Calculated properties

| Crystal | Symmetry | Method | Result |
|---|---|---|---|
| DyAuAl | Pnma | r²SCAN | unit-cell volume (12 atoms) 246.8 Å³ |
| palladium dioxide (PdO2) | P42/mnm | vdW-DF | cell volume (6 atoms) 69.61 Å³; volume per atom 11.60 Å³ |
| NaLaMn2O6 | Imma | GGA-PBE | conventional cell volume (40 atoms) 490.0 Å³; volume per atom 12.25 Å³ |
| SbClF8 | P-1 | r2SCAN+rVV10 | unit cell volume (Z = 2) 279.6 Å³; volume per atom 13.98 Å³ |